Simulation summary

Compound & Space group & Method & Result \\
\hline
monoclinic LaOS & C2/m & r2SCAN & ρ 5.01 g/cc; density of states at the Fermi level 0.255 per eV per atom \\
orthorhombic TmHf4Ni5 & Cmmm & r2SCAN & ρ 11.99 g/cc; energy relative to the most stable decomposition products 67 meV per atom; density of states at the Fermi level 0.43 per eV per atom \\
monoclinic Hg3Te2Se & C2 & r2SCAN & ρ 8.26 g/cc; energy relative to the most stable decomposition products 27 meV per atom; cohesive energy 1.60 eV atom⁻¹ \\
tetragonal Ba2HgPdO4 & P4/mmm & r2SCAN & ρ 6.90 g/cc; cohesive energy 4.22 eV atom⁻¹ \\
Na2PtBr6 & P21/c & r2SCAN+rVV10 & ρ 5.00 g/cc; energy relative to the most stable decomposition products -34 meV per atom; cohesive energy 2.93 eV atom⁻¹ \\
orthorhombic AgHgAlSe3 & C222_1 & r2SCAN+D4 & ρ 6.25 g/cc; energy relative to the most stable decomposition products 6 meV per atom \\
monoclinic Na2HfO3 (sodium hafnate) & C2/m & r2SCAN & ρ 6.17 g/cc; cohesive energy 5.69 eV atom⁻¹ \\
rhombohedral NaBiMgIrO6 & R3 & r2SCAN & ρ 7.33 g/cc; energy relative to the most stable decomposition products 52 meV per atom; cohesive energy 4.41 eV atom⁻¹ \\
tetragonal KAg2VS4 & I-42m & r2SCAN+rVV10 & ρ 3.95 g/cc; cohesive energy 3.83 eV atom⁻¹; density of states at the Fermi level 0.012 per eV per atom \\
tetragonal Ba2MnAlAsO3 & P4/nmm & r2SCAN & ρ 5.84 g/cc; cohesive energy 5.19 eV atom⁻¹ \\
trigonal HfZr2Se4S2 & P-3m1 & r2SCAN+rVV10 & ρ 5.58 g/cc; energy relative to the most stable decomposition products 10 meV per atom; cohesive energy 5.59 eV atom⁻¹ \\
monoclinic Mn2VO4 & Cm & r2SCAN+U & ρ 4.75 g/cc; energy relative to the most stable decomposition products 69 meV per atom \\